H4NiO2I2 (Pmna), under 2.5 GPa pressure by revM06 (remark: doubtful) => real refractive index (193 nm) 2.288
Fe2Rh3Ge (P-3m1) by DFT-r2SCAN => real refractive index (193 nm) 1.551